First-principles data

1. Mg₆InSn₂ (Immm): r2SCAN meta-GGA states at the Fermi level per eV per atom of its element (In 5s) 0.10, states at the Fermi level per eV per atom of its element (In 5p) 0.40, states at the Fermi level per eV per atom of its element (Sn 5s) 0.063, states at the Fermi level per eV per atom of its element (Sn 5p) 0.39